Calculations on Cs2MgPbSe3S (space group Cm) with HSE06 yield a ΔHf of -1.0 eV/atom.